Calculated properties

r²SCAN+U run on Mn₂MoO₆ [Pbcn] finished: cell volume V (Z = 4) = 380.9 Å³, volume per atom = 10.58 Å³